Computed values

- ScHf$_{3}$Pd$_{4}$ [Pm]: r²SCAN energy above the convex hull 19 meV atom⁻¹, cohesive energy (E$_{coh}$) 5.66 eV/atom, total DOS at the Fermi energy 0.74 per eV per atom, unrenormalized Sommerfeld coefficient γ$_{0}$ 13.92 mJ/(mol K²), D$_{calc}$ 11.24 g cm⁻³, spin-orbit-corrected formation energy per atom -0.722 eV/atom
- Y$_{3}$Ni$_{7}$Ge$_{4}$ [C2/m]: r²SCAN energy above the convex hull 43 meV atom⁻¹, cohesive energy (E$_{coh}$) 4.92 eV/atom, total DOS at the Fermi energy 0.62 per eV per atom, unrenormalized Sommerfeld coefficient γ$_{0}$ 20.3 mJ/(mol K²), D$_{calc}$ 7.58 g cm⁻³
- YSc2ZrAs4 [P2/m]: r²SCAN energy above the convex hull 20 meV atom⁻¹, cohesive energy (E$_{coh}$) 5.24 eV/atom, total DOS at the Fermi energy 0.23 per eV per atom, unrenormalized Sommerfeld coefficient γ$_{0}$ 4.32 mJ/(mol K²), D$_{calc}$ 5.54 g cm⁻³
- V$_{2}$BC [Cmcm]: r²SCAN energy above the convex hull 46 meV atom⁻¹, cohesive energy (E$_{coh}$) 6.51 eV/atom, total DOS at the Fermi energy 0.49 per eV per atom, unrenormalized Sommerfeld coefficient γ$_{0}$ 4.64 mJ/(mol K²), D$_{calc}$ 5.69 g cm⁻³
- V$_{14}$WFe [Cmmm]: r²SCAN energy above the convex hull 17 meV atom⁻¹, cohesive energy (E$_{coh}$) 4.90 eV/atom, total DOS at the Fermi energy 1.25 per eV per atom, unrenormalized Sommerfeld coefficient γ$_{0}$ 47.0 mJ/(mol K²), D$_{calc}$ 7.45 g cm⁻³, spin-orbit-corrected formation energy per atom -0.021 eV/atom
- Pd2SnSe3 [P-3m1]: r²SCAN energy above the convex hull 52 meV atom⁻¹, cohesive energy (E$_{coh}$) 3.55 eV/atom, total DOS at the Fermi energy 0.74 per eV per atom, unrenormalized Sommerfeld coefficient γ$_{0}$ 10.44 mJ/(mol K²), D$_{calc}$ 7.41 g cm⁻³, spin-orbit-corrected formation energy per atom -0.375 eV/atom
- Ag$_{7}$Ga$_{3}$ [C2/m]: r²SCAN energy above the convex hull 40 meV atom⁻¹, cohesive energy (E$_{coh}$) 2.83 eV/atom, total DOS at the Fermi energy 0.31 per eV per atom, unrenormalized Sommerfeld coefficient γ$_{0}$ 7.2 mJ/(mol K²), D$_{calc}$ 9.48 g cm⁻³
- Zr4GeC2Bi [P-6m2]: r²SCAN energy above the convex hull 72 meV atom⁻¹, cohesive energy (E$_{coh}$) 6.34 eV/atom, total DOS at the Fermi energy 0.45 per eV per atom, unrenormalized Sommerfeld coefficient γ$_{0}$ 8.40 mJ/(mol K²), D$_{calc}$ 7.87 g cm⁻³, spin-orbit-corrected formation energy per atom -0.808 eV/atom
- Mg$_{8}$NiRh$_{2}$ [C2/m]: r²SCAN energy above the convex hull 53 meV atom⁻¹, cohesive energy (E$_{coh}$) 2.89 eV/atom, total DOS at the Fermi energy 0.35 per eV per atom, unrenormalized Sommerfeld coefficient γ$_{0}$ 9.0 mJ/(mol K²), D$_{calc}$ 4.02 g cm⁻³
- Y$_{2}$MgAu$_{2}$ [P4/mbm]: r²SCAN energy above the convex hull 18 meV atom⁻¹, cohesive energy (E$_{coh}$) 4.17 eV/atom, total DOS at the Fermi energy 0.95 per eV per atom, unrenormalized Sommerfeld coefficient γ$_{0}$ 11.15 mJ/(mol K²), D$_{calc}$ 8.37 g cm⁻³, spin-orbit-corrected formation energy per atom -0.843 eV/atom
- Lu$_{3}$Pd$_{5}$ [Cmcm]: r²SCAN energy above the convex hull 0.0 meV atom⁻¹, cohesive energy (E$_{coh}$) 5.16 eV/atom, total DOS at the Fermi energy 0.31 per eV per atom, unrenormalized Sommerfeld coefficient γ$_{0}$ 5.92 mJ/(mol K²), D$_{calc}$ 11.85 g cm⁻³
- Sc2Ag [I4/mmm]: r²SCAN energy above the convex hull 38 meV atom⁻¹, cohesive energy (E$_{coh}$) 3.80 eV/atom, total DOS at the Fermi energy 0.82 per eV per atom, unrenormalized Sommerfeld coefficient γ$_{0}$ 5.82 mJ/(mol K²), D$_{calc}$ 5.07 g cm⁻³
- LaAmO$_{4}$ [R$\bar{3}$m]: r²SCAN energy above the convex hull 0.0 meV atom⁻¹, cohesive energy (E$_{coh}$) 6.07 eV/atom, total DOS at the Fermi energy 0.35 per eV per atom, unrenormalized Sommerfeld coefficient γ$_{0}$ 5.04 mJ/(mol K²), D$_{calc}$ 8.88 g cm⁻³, spin-orbit-corrected formation energy per atom -3.226 eV/atom
- CePa$_{8}$ [I4/mmm]: r²SCAN energy above the convex hull 43 meV atom⁻¹, cohesive energy (E$_{coh}$) 6.07 eV/atom, total DOS at the Fermi energy 1.68 per eV per atom, unrenormalized Sommerfeld coefficient γ$_{0}$ 35.64 mJ/(mol K²), D$_{calc}$ 14.53 g cm⁻³, spin-orbit-corrected formation energy per atom 0.044 eV/atom
- Hf$_{2}$InAl [P4/mmm]: r²SCAN energy above the convex hull 67 meV atom⁻¹, cohesive energy (E$_{coh}$) 4.98 eV/atom, total DOS at the Fermi energy 0.60 per eV per atom, unrenormalized Sommerfeld coefficient γ$_{0}$ 5.68 mJ/(mol K²), D$_{calc}$ 10.35 g cm⁻³, spin-orbit-corrected formation energy per atom -0.300 eV/atom
- MnIrPtAl [I$\bar{4}$m2]: r²SCAN energy above the convex hull 72 meV atom⁻¹, cohesive energy (E$_{coh}$) 5.73 eV/atom, total DOS at the Fermi energy 0.20 per eV per atom, unrenormalized Sommerfeld coefficient γ$_{0}$ 1.84 mJ/(mol K²), D$_{calc}$ 13.8 g cm⁻³, spin-orbit-corrected formation energy per atom -0.806 eV/atom